Compound; Symmetry; Method; Atomic volume [Å^3/atom]
hexagonal niobium molybdenum nitride (Nb3MoN4); P-6m2, hexagonal; DFT-PBE; 10.7